Simulation summary

Q: What does PBEsol give for perovskite KNiF3 (Pm-3m)?
A: The cell volume V is 62.85 Å³ and the number of atoms in the cell is 5.

Task: estimate the PBEsol result for antiperovskite Sc3TlC.
Answer: unit cell volume 90.89 Å³ and number of formula units Z 1